Computed values

DFT-r2SCAN gives orthorhombic IrRhMg<sub>6</sub> (space group Pmm2) a N(E<sub>F</sub>) with SOC of 0.39 per eV per atom and a SOC-corrected cohesive energy of 3.04 eV per atom.

DFT-r2SCAN gives Er3Au3Sb4 (space group I-43d) (at 600 K) a lattice thermal conductivity (k<sub>L</sub>) of 0.63 W/mK, an isotope-pure lattice thermal conductivity (LTC) of 0.65 W/mK, a polycrystalline lattice thermal conductivity (100 nm grain size) of 0.51 W/mK, a lattice thermal diffusivity α<sub>L</sub> of 0.37 mm²/s, a C<sub>V</sub> per unit volume of 1.73 MJ/(m³ K) and an anharmonic phonon line width in % of frequency (heat-capacity-weighted average) of 3.8.

DFT-r2SCAN predicts that the (101) surface of tetragonal Ti<sub>2</sub>Sr<sub>2</sub>As<sub>2</sub>OF<sub>2</sub> (space group I4/mmm) (As-terminated, with Ti beneath, from the bulk band edges) has an E<sub>vac</sub> − E<sub>VBM</sub> of 4.64 eV.

DFT-HSE06 gives rhombohedral BiSbPo<sub>3</sub> (space group R3m) a calculated smallest direct band-gap energy E<sub>g</sub>,dir of 0.05 eV and a bandgap calculated with spin–orbit coupling (SOC) of 0.00 eV.

DFT-PBEsol predicts that tetragonal Zr<sub>2</sub>N (space group P4<sub>2</sub>/mnm) has a bulk modulus B<sub>0</sub> of 188 GPa.

DFT-r2SCAN predicts that cubic AlIrCoV (space group F-43m) has an E<sub>f</sub> of -0.67 eV per atom.

DFT-r2SCAN gives the (11-20) surface of rhombohedral KBrF<sub>6</sub> (potassium hexafluorobromate) (space group R-3m) (d<sub>slab</sub> = 3.8 Å) an E<sub>vac</sub> − E<sub>VBM</sub> of 8.53 eV.

r²SCAN+rVV10 gives monoclinic AgLiKI<sub>3</sub> (space group P2<sub>1</sub>/m) an energy above the hull (EAH) of 34 meV/atom, a cohesive energy per atom of 2.76 eV per atom, a volumetric mass density of 4.36 g/cm3 and a formation energy with SOC of -1.062 eV per atom.

DFT-r2SCAN gives alpha-calcium zinc phosphate (at T = 300 K) a cubic anharmonicity of the forces at classical thermal amplitudes as a percentage of the harmonic term of 14, a percent 4-phonon contribution to τ⁻¹ of heat-carrying phonons of 18 and a coherence contribution to lattice thermal conductivity in percent of 17.

DFT-r2SCAN gives monoclinic InCa<sub>5</sub> (space group C2/m) an E<sub>f</sub> of -0.18 eV per atom.

DFT-r2SCAN gives LaYNi2 (space group Pmc21) a V<sub>zz</sub>(La) of 7.85 ×10²¹ V/m², an asymmetry parameter of the electric field gradient at La of 0.04, a magnitude of the La quadrupole coupling constant of 39.1 MHz, a highest zero-field quadrupole resonance frequency of the La nuclei of 8.38 MHz, a V<sub>zz</sub>(Y) of -5.66 ×10²¹ V/m² and an asymmetry parameter of the electric field gradient at Y of 0.83.

MACE-MPA-0 (machine-learned potential) gives monoclinic HfZnIn<sub>2</sub>N<sub>4</sub> (space group Pm) a minimum optical phonon frequency ω<sub>min</sub> at the Γ point (imaginary modes negative) of 75.35 cm⁻¹.

DFT-r2SCAN gives monoclinic Ga<sub>4</sub>Ag<sub>2</sub>Sc<sub>3</sub> (space group C2/m) a density of states at the Fermi energy of 0.54 per eV per atom.

PBEsol+Gutzwiller predicts that cubic PbNi<sub>6</sub>Y<sub>12</sub> (space group Im-3) (bands: pbesol) has a ratio of the Gutzwiller effective mass to the band mass of 1.00, a T-linear electronic heat capacity coefficient per formula unit within the Gutzwiller approximation (GA) of 57.9 mJ/(mol K²) and a Gutzwiller rms local moment √⟨m_z²⟩ at the most magnetic site of 0.70 μB.

r²SCAN+rVV10 gives monoclinic C<sub>4</sub>H<sub>10</sub>N<sub>2</sub> (space group P2<sub>1</sub>/c) an electron effective mass m<sub>e</sub>* at 18° from the (001) normal of 2.1 m₀, a m<sub>e</sub>* (18° from [100]) of 2.6 m₀ and an electron effective mass m<sub>e</sub>* along the b direction of 4.5 m₀.

r²SCAN+rVV10 predicts that K3Au3As2 (space group R-3m) (remark: without LO-TO splitting) has an ω<sub>max</sub>(Γ) of 227 cm⁻¹.